First-principles data

monoclinic NbO2 (space group P21/c) was studied in r²SCAN, where its number of electrons in occupied 4d states per Nb atom equals 2.8, its DOS-weighted average of E − E_VBM over occupied Nb 4d states equals -4.58 eV, its number of electrons in occupied 2p states per O atom equals 4.9 and its DOS-weighted average of E − E_VBM over occupied O 2p states equals -5.12 eV.
tetragonal ZnAu12Pd3 (space group P4/mmm) was studied in r²SCAN, where its number of electrons in occupied 4d states per Pd atom equals 9.5, its band center ε_4d − EF of occupied Pd states equals -2.06 eV, its number of electrons in occupied 5d states per Au atom equals 9.8, its band center ε_5d − EF of occupied Au states equals -4.27 eV, its number of electrons in occupied 3d states per Zn atom equals 10 and its band center ε_3d − EF of occupied Zn states equals -7.77 eV.
Within r²SCAN, orthorhombic Ga3PtY4 (space group Pmm2) is found to have a number of electrons in occupied 4p states per Ga atom of 2.5 and a band center ε_4p − EF of occupied Ga states of -1.86 eV.
Within r²SCAN, tetragonal Al2Ir2FeCrTi2 (space group P-4m2) is found to have a number of electrons in occupied 5d states per Ir atom of 8.0, a band center ε_5d − EF of occupied Ir states of -3.79 eV, a number of electrons in occupied 3p states per Al atom of 2.5 and a band center ε_3p − EF of occupied Al states of -3.85 eV.
Within r²SCAN, AgRhSnS4 (space group Imma) is found to have a number of electrons in occupied 4d states per Ag atom of 9.8, a DOS-weighted average of E − E_VBM over occupied Ag 4d states of -3.36 eV, a number of electrons in occupied 4d states per Rh atom of 7.8, a DOS-weighted average of E − E_VBM over occupied Rh 4d states of -2.65 eV, a number of electrons in occupied 5s states per Sn atom of 1.3 and a DOS-weighted average of E − E_VBM over occupied Sn 5s states of -7.83 eV.
monoclinic UMn2Rb2Se6 (space group C2/m) was studied in r2SCAN+rVV10, where its number of electrons in occupied 4p states per Rb atom equals 6.0, its band center ε_4p − EF of occupied Rb states equals -11.54 eV, its number of electrons in occupied 3d states per Mn atom equals 5.3, its band center ε_3d − EF of occupied Mn states equals -3.30 eV, its number of electrons in occupied 6d states per U atom equals 2.6 and its number of electrons in occupied 5f states per U atom equals 2.9.
monoclinic ULi2Cs2Se4 (space group C2/m) was studied in r2SCAN+rVV10, where its number of electrons in occupied 5p states per Cs atom equals 6.0, its DOS-weighted average of E − E_VBM over occupied Cs 5p states equals -8.81 eV, its number of electrons in occupied 6d states per U atom equals 2.4, its number of electrons in occupied 5f states per U atom equals 2.9, its DOS-weighted average of E − E_VBM over occupied U 5f states equals -0.60 eV and its number of electrons in occupied 4p states per Se atom equals 4.9.
Within r2SCAN+rVV10, cubic SrK6Br8 (space group Fm-3m) is found to have a number of electrons in occupied 3p states per K atom of 6.0, a DOS-weighted average of E − E_VBM over occupied K 3p states of -11.40 eV, a number of electrons in occupied 4p states per Br atom of 5.8 and a DOS-weighted average of E − E_VBM over occupied Br 4p states of -0.53 eV.
triclinic SrZnFeP2O8 (space group P-1) was studied in r2SCAN+U, where its number of electrons in occupied 2p states per O atom equals 5.1 and its DOS-weighted average of E − E_VBM over occupied O 2p states equals -4.40 eV.
Within r²SCAN, tetragonal CoLa2CaBa (space group P4/mmm) is found to have a number of electrons in occupied 5p states per Ba atom of 5.9, a band center ε_5p − EF of occupied Ba states of -14.37 eV, a number of electrons in occupied 5d states per La atom of 2.5, a band center ε_5d − EF of occupied La states of -1.25 eV, a number of electrons in occupied 4f states per La atom of 0.2 and a band center ε_4f − EF of occupied La states of -1.11 eV.
Zr2PdSb (space group P21/m) was studied in r²SCAN, where its number of electrons in occupied 4d states per Zr atom equals 3.1, its band center ε_4d − EF of occupied Zr states equals -2.04 eV, its number of electrons in occupied 4d states per Pd atom equals 9.1, its band center ε_4d − EF of occupied Pd states equals -3.94 eV, its number of electrons in occupied 5s states per Sb atom equals 1.5 and its band center ε_5s − EF of occupied Sb states equals -10.43 eV.
Within r2SCAN+rVV10, monoclinic NpLiCl6 (space group C2/m) is found to have a number of electrons in occupied 6d states per Np atom of 2.4, a number of electrons in occupied 5f states per Np atom of 3.8, a DOS-weighted average of E − E_VBM over occupied Np 5f states of -1.26 eV, a number of electrons in occupied 3p states per Cl atom of 5.3 and a DOS-weighted average of E − E_VBM over occupied Cl 3p states of -2.08 eV.